r2SCAN meta-GGA predicts that Rb2SeF6 (space group Fm-3m) has a lowest optical phonon at the zone centre (negative if imaginary) of 63.51 cm⁻¹.

HSE06 hybrid DFT gives CaCoSn (space group P4/nmm) a lowest optical phonon at the zone centre (negative if imaginary) of 81.64 cm⁻¹.

r2SCAN meta-GGA predicts that MgWS4 (space group P2/c) (-4.5% biaxial strain in the (100) plane) has a lowest optical phonon at the zone centre (negative if imaginary) of 46.93 cm⁻¹.

r2SCAN meta-GGA predicts that HfZrV10 (space group C2/m) has a lowest optical phonon at the zone centre (negative if imaginary) of -124.9 cm⁻¹.